{"compound": "SrS2", "space_group": "C2/c", "method": "r2SCAN+rVV10", "dE_g/dP [meV/GPa]": -9.3, "theoretical V(dE_g/dV) [eV]": 0.43, "theoretical volume deformation potential of the minimum direct band gap [eV]": 0.57, "B [GPa]": 46.1}
{"compound": "Ca2AsP", "space_group": "P-6m2", "method": "r2SCAN+rVV10", "avg. Bader charge (Ca) [e]": 1.42, "avg. Bader charge (As) [e]": -1.42, "avg. Bader charge (P) [e]": -1.42}
{"compound": "HfTa(PO4)3", "space_group": "R3c", "method": "r2SCAN meta-GGA", "electron eff. mass (ab plane) [mₑ]": 3.4, "effective mass of electrons along the crystallographic c axis [mₑ]": 2.9}
{"compound": "MoPd4Pt4", "space_group": "I4/mmm", "method": "r2SCAN meta-GGA", "product of resistivity and electron mean free path along the least favourable axis [×10⁻¹⁶ Ω m²]": 10.7}
{"compound": "Ag2AuAl", "space_group": "P4/nmm", "method": "r2SCAN meta-GGA", "density of states at the Fermi level with spin-orbit coupling [per eV per atom]": 0.26}
{"compound": "RbNaMgO2", "space_group": "C2/c", "system": "+1.5% (001) biaxial strain", "method": "r2SCAN meta-GGA", "length of lattice vector a [Å]": 6.841, "lattice parameter b [Å]": 10.24, "unit cell dimension c [Å]": 5.498, "density ρ [g/cm^3]": 3.394, "mean nearest-neighbor separation [Å]": 2.253, "shortest Rb–neighbor distance in the first coordination shell [Å]": 2.955}
{"compound": "Tl3PS4", "space_group": "Pnma", "method": "r2SCAN, corrected for spin-orbit coupling", "theoretical VBM–CBM gap [eV]": 2.3, "measured": "band gap = 2.0 eV (from S K emission and absorption edges, error 0.2 eV, X-ray emission and absorption)"}
{"compound": "NaCl-type DySe", "method": "r2SCAN meta-GGA", "K_0 [GPa]": 89}